1. ordered In0.5Al0.5Sb (space group P-4m2): HSE06 calculated direct gap E_g^dir 1.20 eV, crystallographic density D_x 4.99 g/cc, signed distance to the hull of all other phases (positive above) 10 meV atom⁻¹